| formula | symmetry | system | method | result |
|---|---|---|---|---|
| hexagonal rubidium magnesium fluoride | - | interstitial hydrogen atom | HSE06 | ε(+1/-1) − Ev 6.78 eV; Ec − ε(+1/-1) 2.51 eV |
| spinel AgIn5S8 | - | substitutional fluorine on the sulfur site, Wyckoff position 16e at (0.87, 0.87, 0.87) | r²SCAN with HSE06 band edges | ε(+1/0) − Ev 0.94 eV; Ec − ε(+1/0) 0.01 eV |
| RuIrO4 | Cmmm, No. 65 | - | r2SCAN | spectral width of the hyperbolic regime 0.00 eV; interband ε2 averaged over 800–2500 nm 24 |
| Ag2PuBr8 | C2/m | - | r²SCAN+rVV10 | electron effective mass at 5° from the c axis 4.2 mₑ |